Simulation summary

| crystal | space group | functional | result |
|---|---|---|---|
| C₁₆H₂₆Cl₂N₄O₄Pt | P1̄ | r²SCAN+rVV10 | m*_DOS (electrons) 6.1 mₑ; effective conduction band density of states (300 K) 3.8e+20 cm⁻³; ΔE to next CB 0.21 eV; hole eff. mass 3.6 mₑ; hole DOS mass mdh 4.1 mₑ; valence-band effective DOS at 300 K 2.1e+20 cm⁻³ |
| InPt₂SrZn | I4̄m2 | r2SCAN | real part of the relative permittivity at 633 nm -2.5; ε2 at 633 nm 11 |